First-principles data

Compound & Symmetry & Functional & Result \\
\hline
Zr7Hf8AgO32 & P1 & DFT-r2SCAN & cell volume V 541.0 Å³; number of atoms in the cell 48 \\
elpasolite ScNaCs2F6 & - & r²SCAN+rVV10 & cell volume V 669.6 Å³; number of atoms in the cell 40 \\
scheelite-type BaMoO4 & I41/a & DFT-r2SCAN & cell volume V 402.7 Å³; number of atoms in the cell 24; volume per atom 16.78 Å³ \\
Al4CO4 & Cmc21 & DFT-HSE06 & cell volume V (Z = 4) 446.0 Å³; volume per atom 12.39 Å³ \\